Q: What does r²SCAN+D3(BJ)-ATM give for LaCu3O4 (space group Pm-3n, No. 223)?
A: The density of states within about 0.4 eV of the Fermi level is 0.403 states/eV per atom.

Task: estimate the PBEsol result for As substituting for S (next to 3 Cu and 1 Ge) in Cu2GeS3 (space group Imm2) (1 in 15).
Answer: density of states within about 0.4 eV of the Fermi level 0.216 states/eV per atom

Q: What does r2SCAN give for a neutral Ni-on-Mo antisite in MoNi7 (space group Fm-3m) (32-atom cell)?
A: The density of states within about 0.4 eV of the Fermi level is 1.161 states/eV per atom, the spin polarisation near the Fermi level is -52.24 %, the net spin moment of the cell is 12.62 μB and the largest spin moment on one atom is 0.949 μB.

Q: What does r²SCAN+SOC give for Ir substituting for Cu in La2CuO4 (space group Cmce) (1 in 4)?
A: The density of states within about 0.4 eV of the Fermi level is 0.115 states/eV per atom.

Task: estimate the HSE06 result for HfZrV4 (space group F-43m, No. 216).
Answer: density of states within about 0.4 eV of the Fermi level 1.633 states/eV per atom

Q: What does r2SCAN give for Mg5Ir6Al (space group Immm, No. 71)?
A: The density of states within about 0.4 eV of the Fermi level is 0.645 states/eV per atom, the shear modulus (Hill average) is 85.98 GPa, the Young's modulus (Hill average) is 220.6 GPa, the Poisson's ratio (Hill average) is 0.283, the longitudinal speed of sound in a polycrystal is 4.776 km/s and the transverse speed of sound in a polycrystal is 2.629 km/s.

Q: What does PBEsol give for Fe substituting for Ir in HfIrRhSn (space group I-4m2) (20% Fe) (remark: doubtful: the average over energy may be far from the value at the Fermi level itself, and can even change the other way)?
A: The density of states within about 0.4 eV of the Fermi level is 0.384 states/eV per atom.

Q: What does PBEsol give for Nb3VPt4Si4 (space group Pm, No. 6)?
A: The density of states within about 0.4 eV of the Fermi level is 0.645 states/eV per atom, the spin polarisation near the Fermi level is 7.35 % and the largest spin moment on one atom is 0.763 μB.

Q: What does r²SCAN+D3(BJ) give for a N-for-Se substitution (NSe) (site 3 of 4) in 6R-TaSe2 (1-in-16 replacement)?
A: The density of states within about 0.4 eV of the Fermi level is 0.522 states/eV per atom.

Task: estimate the r2SCAN result for EuIrPt (space group Imma, No. 74).
Answer: density of states within about 0.4 eV of the Fermi level 2.350 states/eV per atom, spin polarisation near the Fermi level 82.26 %, largest spin moment on one atom 6.446 μB and energy of mixing from EuPt2 and EuIr2 in the Fd-3m structure 10.41 meV/atom

Task: estimate the r2SCAN result for a Ni-for-Ir substitution (NiIr) in D019 WIr3 (1-in-18 replacement).
Answer: density of states within about 0.4 eV of the Fermi level 0.574 states/eV per atom

Q: What does PBEsol give for ZrTiSi2 (space group Pmc21, No. 26)?
A: The density of states within about 0.4 eV of the Fermi level is 0.372 states/eV per atom, the shear modulus (Hill average) is 98.47 GPa, the Young's modulus (Hill average) is 242.9 GPa, the Poisson's ratio (Hill average) is 0.234, the longitudinal speed of sound in a polycrystal is 7.478 km/s and the transverse speed of sound in a polycrystal is 4.409 km/s.